At the optB86b-vdW level, monoclinic Ni2BaSi2 (C2/m) shows a cell volume V of 194.0 Å³ and a number of formula units Z of 2.

According to PET-MAD-S 1.6 (machine-learned potential), In2BiSbTe4 (C2/m) has a unit-cell volume of 530.7 Å³, a number of atoms in the cell of 16 and a volume per atom of 33.17 Å³.

According to rVV10, monoclinic ZrHfSe2Te2 (Pm) has a unit cell volume of 346.3 Å³, a number of formula units Z of 2 and a volume per atom of 28.86 Å³.

According to rigid-ion Morse (force field), orthorhombic Zr3SiO8 (Immm) has a unit cell volume (Z = 2) of 281.7 Å³.

At the PET-OMAD-S (machine-learned potential) level, tetragonal AlIn6P5As2 (I4mm) shows a unit cell volume of 583.6 Å³ and a number of atoms in the cell of 28.

According to PET-MAD-S 1.6 (machine-learned potential), 2H-Ge has a unit cell volume of 92.12 Å³ and a number of atoms in the cell of 4.

According to r²SCAN, TiTaGe2 (P4/mmm) has a unit cell volume (Z = 1) of 64.83 Å³.

According to HSE06+D3, In4S2Se3Te (Pm) has a cell volume (10 atoms) of 270.5 Å³.

According to SevenNet-l3i5 (machine-learned potential), monoclinic Zn3NiY (P2_1/m) has a unit cell volume (Z = 2) of 172.4 Å³ and a volume per atom of 17.24 Å³.

According to r²SCAN, tetragonal In3MnTi4 (P4/mmm) has a cell volume V of 140.8 Å³ and a number of atoms in the cell of 8.

According to PBEsol, Mg8PbSi3 (Pm-3m) has a unit cell volume (Z = 1) of 268.0 Å³.

According to HSE06, hexagonal GaAg2Ti (P6_3/mmc) has a unit cell volume (Z = 2) of 138.6 Å³.

According to LDA, rocksalt RbI has a unit cell volume (8 atoms) of 358.7 Å³.

At the PET-OMat-S (machine-learned potential) level, monoclinic Sn2Ge3Te5 (C2/m) shows a conventional cell volume of 587.2 Å³ and a number of atoms in the cell of 20.

According to r²SCAN, monoclinic CuCs2HS2 (P2_1/m) has a unit cell volume of 393.5 Å³ and a number of formula units Z of 2.

According to MACE-MPA-0 (machine-learned potential), hexagonal NaKS (P6_3/mmc) has a volume of the unit cell (6 atoms) of 158.2 Å³.

At the PBEsol level, tetragonal Mg5Se4Te (I-4m2) shows a unit-cell volume (20 atoms) of 549.7 Å³.

According to PBEsol, hexagonal Ir3CaB4 (P6_3/m) has a volume of the unit cell (16 atoms) of 174.4 Å³.

At the r²SCAN level, tetragonal Hg2CuBSe4 (I-4) shows a cell volume of 360.0 Å³, a number of formula units Z of 2 and a volume per atom of 22.50 Å³.

At the HSE06 level, tetragonal CoFe2Ge (P4/mmm) (remark: doubtful) shows a unit cell volume of 51.46 Å³, a number of atoms in the cell of 4 and a volume per atom of 12.86 Å³.

According to LDA, graphite (C) (P6_3/mmc) has a conventional cell volume (4 atoms) of 34.54 Å³.

At the PBE level, Si shows a volume of the unit cell (8 atoms) of 163.5 Å³.

According to MACE-MPA-0 (machine-learned potential), tetragonal NbHf3C2N2 (P4mm) has a unit cell volume of 95.12 Å³, a number of atoms in the cell of 8 and a volume per atom of 11.89 Å³.

At the r²SCAN level, trigonal In7HfMg4 (P-3m1) shows a unit cell volume of 280.0 Å³, a number of formula units Z of 1 and a volume per atom of 23.33 Å³.